At the PBEsol+U level, SrLa2IrO6 (#14) (remark: without LO-TO splitting) shows a maximum zone-center phonon frequency (no LO-TO splitting) of 643 cm^-1. According to DFT-r2SCAN, Nb12PtGa3 (#47) has a Nb–Nb nearest-neighbor distance of 2.48 Å, a shortest Nb–Ga bond length of 2.86 Å and a shortest Nb–Pt bond length of 2.86 Å. According to r2SCAN+rVV10+SOC, a neutral aluminum-on-tin antisite in Pt9AlSn2 (#123) (24-atom cell, from the pure elements) (remark: doubtful: it includes the strain energy of another functional's geometry) has a defect formation energy of -1.03 eV. According to DFT-r2SCAN, SrYO(BO3) (#62) has a bulk modulus of 102 GPa.